r2SCAN+U run on AgZnNi2F8 (C2/m, No. 12), at 300 K finished: single-grain lattice thermal conductivity κl (a axis, 100 nm grain) = 3.7 W m-1 K-1, lattice contribution to the thermal conductivity along b within one grain of size 100 nm = 3.4 W m-1 K-1, phonon thermal conductivity in the c direction inside one 100 nm grain = 4.3 W m-1 K-1